First-principles data

NiLaO2 [P4/mmm, No. 123], at 600 K
functional: r2SCAN+U
lattice thermal conductivity along the a axis within a single 100 nm grain: 3.2 W/mK
grain-interior phonon thermal conductivity parallel to b at 100 nm grain size: 3.2 W/mK
c-axis lattice thermal conductivity of a single 100 nm grain: 2.6 W/mK